Computed values

Q: What does PET-OMat-S (machine-learned potential) give for TiMoSi4 (space group F222, no. 22)?
A: The cell volume (24 atoms) is 331.4 Å³.

Q: What does LDA give for NbMo2 (space group P-3m1, no. 164)?
A: The cell volume is 47.37 Å³, the number of atoms in the cell is 3 and the volume per atom is 15.79 Å³.

Q: What does r2SCAN give for MgB2C2 (space group Pnnm, no. 58)?
A: The cell volume (10 atoms) is 92.00 Å³ and the volume per atom is 9.200 Å³.

Q: What does r2SCAN give for Ti2Rh3Zn (space group P-3m1, no. 164)?
A: The cell volume (12 atoms) is 170.2 Å³.

Q: What does r2SCAN give for Al2PSb (space group R3m)?
A: The cell volume (hexagonal axes) is 297.0 Å³, the number of atoms in the cell is 12 and the volume per atom is 24.75 Å³.

Q: What does PBEsol give for Hf2ZrC2N (space group P-3m1, no. 164)?
A: The cell volume (6 atoms) is 72.77 Å³.

Q: What does r2SCAN give for Ac3Pt5Si (space group P-62m, no. 189)?
A: The cell volume is 217.5 Å³, the number of atoms in the cell is 9 and the volume per atom is 24.17 Å³.

Task: estimate the PBE+D3 result for K2CuGa3Se6 (space group C2/c, no. 15).
Answer: cell volume 2489 Å³ and number of formula units Z 8

Q: What does rev-vdW-DF2 give for Pb3GeO4 (space group Cm)?
A: The cell volume is 287.8 Å³, the number of formula units Z is 2 and the volume per atom is 17.99 Å³.

Task: estimate the r²SCAN+U result for Bi2CuF11 (space group P-1, no. 2).
Answer: cell volume (Z = 2) 400.4 Å³ and volume per atom 14.30 Å³

Q: What does PBEsol give for ordered Cs2CaCl2I1.5Br0.5 (space group Amm2, no. 38)?
A: The cell volume is 1085 Å³, the number of atoms in the cell is 28 and the volume per atom is 38.74 Å³.

Task: estimate the r²SCAN+rVV10 result for KTl2GaCl6 (space group P-3m1, no. 164).
Answer: cell volume 314.4 Å³, number of formula units Z 1 and volume per atom 31.44 Å³